1. BiTa₂Hf (Cmcm, No. 63): r2SCAN total magnetic moment per formula unit 0.00 μB
2. TcRb₂I₄Cl₂ (C2/m, No. 12): r²SCAN+rVV10 total magnetic moment per formula unit 0.00 μB
3. KZr4Cu2Si4P2Se2F (P-4m2): r²SCAN+rVV10 total magnetic moment per formula unit 0.00 μB
4. BeLi₆O₄ (Cmcm, No. 63): r2SCAN total magnetic moment per formula unit 0.00 μB
5. NbVO₄ (C2/c, No. 15): PBEsol (remark: other calculations of this phase find no net moment) total magnetic moment per formula unit 1.99 μB
6. MgInAlS4 (P4122): r²SCAN+rVV10 total magnetic moment per formula unit 0.00 μB
7. Ba2PtZnP2 (P-6m2): r2SCAN total magnetic moment per formula unit 0.33 μB
8. IrNi₂Cr (P3₁21, No. 152): r2SCAN total magnetic moment per formula unit 2.54 μB
9. H₄F₅Cl (Cm, No. 8): r²SCAN+D4 total magnetic moment per formula unit 0.00 μB
10. Mn₂ScO₅ (Cmcm, No. 63): r2SCAN (remark: other calculations of this phase find no net moment) total magnetic moment per formula unit 7.00 μB
11. Li3Mn2Ni2O8 (P-1): r2SCAN (remark: another spin order may be lower) total magnetic moment per formula unit 9.0 μB
12. SnFe₅ (P2/m, No. 10): PBEsol (remark: another spin order may be lower) total magnetic moment per formula unit 11.12 μB
13. Bi₂Zn₂MnO₈ (P2₁/c, No. 14): r2SCAN (remark: another spin order may be lower) total magnetic moment per formula unit 1.14 μB
14. AlSbCl₆ (P6₃, No. 173): r²SCAN+rVV10 total magnetic moment per formula unit 0.00 μB
15. NaV3Br8 (R-3m): r²SCAN+U+rVV10 total magnetic moment per formula unit 8.00 μB
16. VSrKS₄ (P2₁, No. 4): PBE total magnetic moment per formula unit 0.00 μB